{"formula": "Cu4BaAs2", "sg": "R-3m, No. 166", "case": "Si_As center, site fraction 1/8", "xc": "rev-vdW-DF2", "remark": "doubtful: it includes the strain energy of another functional's geometry", "substitution energy E_sub [eV]": 0.42}
{"formula": "Pnma Nb2C(011) on P21/c Ca3WO6(001)", "xc": "r2SCAN+rVV10", "smallest cross-interface atomic separation [Å]": 2.04, "interfacial dipole shift [eV]": 0.932}
{"formula": "Zn2MgO3", "sg": "Immm, No. 71", "xc": "r2SCAN meta-GGA", "volume per atom [Å3/atom]": 9.6}
{"formula": "GaAu3BaS4", "sg": "Pnna, No. 52", "xc": "r2SCAN meta-GGA", "calculated density [g cm⁻³]": 6.39, "energy relative to competing phases [meV atom⁻¹]": 59, "cohesive energy per atom [eV/atom]": 3.83}
{"formula": "Ga3Mo4Hf2C3", "sg": "C2/c, No. 15", "xc": "r2SCAN meta-GGA", "mean atoms-in-molecules (AIM) charge on Hf [e]": 1.71, "mean atoms-in-molecules (AIM) charge on Mo [e]": 0.80, "mean atoms-in-molecules (AIM) charge on Ga [e]": -0.54, "mean atoms-in-molecules (AIM) charge on C [e]": -1.68}
{"formula": "(010)-oriented Ag2BaSiS4 surface", "sg": "I222, No. 23", "xc": "r2SCAN meta-GGA", "VBM depth below vacuum [eV]": 5.28}
{"formula": "HgAs2", "sg": "P63/mmc, No. 194", "xc": "HSE06 hybrid DFT", "theoretical energy gap [eV]": 0.00}
{"formula": "Zn5RuZr", "sg": "P4/mmm, No. 123", "xc": "PET-OMat-S (machine-learned potential)", "Voigt–Reuss–Hill shear modulus [GPa]": 35.95, "polycrystalline Young's modulus (Hill) [GPa]": 95.94, "elastic modulus C11 [GPa]": 164.2, "elastic modulus C12 [GPa]": 27.77, "elastic modulus C13 [GPa]": 89.68, "elastic modulus C33 [GPa]": 137.5}